| Compound | Symmetry | Method | Mean atomic volume [Å³/atom] |
|---|---|---|---|
| HfTe3 | P2_1/m | rev-vdW-DF2 | 28.8 |